PET-OMat-S (machine-learned potential) run on Mn-Pt-Pd compound Mn2PtPd [P4/mmm] (remark: not the ground state) finished: conventional cell volume = 60.70 Å³, number of atoms in the cell = 4
r2SCAN+rVV10 run on Hf-Zn compound Hf3Zn5 [Cmcm] finished: conventional cell volume (32 atoms) = 531.8 Å³
r2SCAN+rVV10 run on INiO3Sr2 [P4/nmm] finished: conventional cell volume = 247.6 Å³, number of formula units Z = 2
r²SCAN run on CsBa7Ir12O36(O2) [R3] finished: conventional cell volume (hexagonal axes, 174 atoms) = 2553 Å³